Computed values

hybrid DFT (HSE06) run on orthorhombic V5Al (Cmmm) (remark: doubtful: it includes the strain energy of another functional's geometry) finished: formation energy per atom = -0.17 eV atom⁻¹
DFT (r2SCAN) run on Si5Ge3 (P1) finished: formation energy per atom = 0.19 eV atom⁻¹
hybrid DFT (HSE06) run on orthorhombic Sr2Ti3O8 (Cmmm) finished: formation energy per atom = -3.22 eV atom⁻¹
DFT-PBEsol run on monoclinic Mo2TiS5Se (Cm) (remark: doubtful: it includes the strain energy of another functional's geometry) finished: formation energy per atom = -0.92 eV atom⁻¹
DFT (r2SCAN) run on orthorhombic ZrGaSn (Cmcm) finished: formation energy per atom = -0.48 eV atom⁻¹
DFT (r2SCAN) run on orthorhombic Na2Y(CO3)F3 (Pbca) finished: formation energy per atom = -2.95 eV atom⁻¹
DFT (r2SCAN) run on ScGa5Al (P4/mmm) finished: formation energy per atom = -0.19 eV atom⁻¹
r2SCAN+rVV10 run on rhombohedral LiPb2GaBr6 (R3) finished: formation energy per atom = -1.03 eV atom⁻¹
DFT (LDA) run on LiBaP (P63/mmc) finished: formation energy per atom = -0.97 eV atom⁻¹
r2SCANh run on BaGe2 (Pnma) finished: formation energy per atom = -0.64 eV atom⁻¹
DFT (r2SCAN) run on Na3PaZr2Se6 (P-1) finished: formation energy per atom = -1.54 eV atom⁻¹
PET-MAD-S 1.6 (machine-learned potential) run on monoclinic La4Pd2Ag5 (P2/m) finished: formation energy per atom = -0.43 eV atom⁻¹
r2SCAN+rVV10 run on C6H17GeN3S3 (P-1) finished: formation energy per atom = -0.22 eV atom⁻¹
DFT (r2SCAN) run on rhombohedral Rh2Bi3 (R-3c) finished: formation energy per atom = -0.14 eV atom⁻¹
DFT-PBEsol run on tetragonal LaTa2Fe3 (P4/mmm), in the ferromagnetic phase finished: formation energy per atom = -0.04 eV atom⁻¹
DFT (r2SCAN) run on triclinic Hf15OsO32 (P1) finished: formation energy per atom = -3.59 eV atom⁻¹
DFT (r2SCAN) run on cubic ZrNiIrAl (F-43m) finished: formation energy per atom = -0.81 eV atom⁻¹
OFR2 run on Pt3Ag2Cu (P-3m1) finished: formation energy per atom = -0.10 eV atom⁻¹
r2SCAN+rVV10 run on Th3P4-type Nd3Se4 finished: formation energy per atom = -2.18 eV atom⁻¹
DFT (r2SCAN) run on Cu0.125Zn0.875WO4 (P2/c), chemically disordered alloy finished: formation energy per atom = -2.10 eV atom⁻¹
DFT (r2SCAN) run on Ca8Ru3N8 (C2/m) finished: formation energy per atom = -0.81 eV atom⁻¹
PET-OMAD-S (machine-learned potential) run on monoclinic Ba2In2Bi2P (C2/m) finished: formation energy per atom = -0.60 eV atom⁻¹
DFT (r2SCAN) run on InGa2P3 (C2221) finished: formation energy per atom = -0.46 eV atom⁻¹
r2SCAN+rVV10 run on triclinic NaPb14GdTe24 (P1) finished: formation energy per atom = -0.41 eV atom⁻¹